| Formula | Symmetry | Functional | E above hull [meV/atom] | Energy of cohesion [eV per atom] | Crystallographic density D<sub>x</sub> [g/cm3] |
|---|---|---|---|---|---|
| SrSe<sub>4</sub>Br<sub>6</sub> | P-1, triclinic | r²SCAN+rVV10 | 60 | 2.64 | 4.27 |